Crystal  Symmetry  Case  Functional  Lattice thermal conductivity along the most conductive direction at 300 K from the Boltzmann transport equation with PBEsol [W m-1 K-1]  Directionally averaged isotopically pure lattice thermal conductivity κ_lat at 300 K from the Boltzmann transport equation with the PBEsol functional [W m-1 K-1]  Four-phonon scattering fraction for heat-carrying phonons at 300 K (BTE, PBEsol) [%]  PBEsol BTE phonon MFP at 50% thermal conductivity accumulation at 300 K [nm]  Phonon thermal conductivity in the a direction at 300 K from the BTE with PBEsol force constants [W m-1 K-1]  Lattice thermal conductivity along the b axis at 300 K from the Boltzmann transport equation with PBEsol [W m-1 K-1]
Zn2Pt2SnO8  Pnnm, orthorhombic  temperature: 300  DFT-PBEsol  26.29  14.02  9.9  88.9  6.19  8.88